{"compound": "tetragonal Pd3Hg4", "space_group": "P4/mmm, tetragonal", "method": "r2SCAN+rVV10", "E_form [eV per atom]": -0.19}
{"compound": "orthorhombic PdPtGeSi", "space_group": "Pmc2_1, orthorhombic", "method": "HSE06", "remark": "doubtful: it includes the strain energy of another functional's geometry", "E_form [eV per atom]": -0.63}